InSmBa3S6 [R-3c] / r2SCAN+rVV10 / average Ba vibrational frequency ω_av 87 cm-1 / average Sm vibrational frequency ω_av 112 cm-1 / average In vibrational frequency ω_av 125 cm-1 / average S vibrational frequency ω_av 208 cm-1
ordered Ge0.3125Si0.6875 [P1] / r²SCAN / bulk modulus K 89 GPa